Simulation summary

r2SCAN+rVV10 predicts that the bismuth selenide Bi8Se7 in P-3m1, trigonal has a compression modulus of 37 GPa.
r2SCAN+rVV10 gives the thallium tantalum sulfide TlTaS3 in Pnma, orthorhombic a compression modulus of 40 GPa.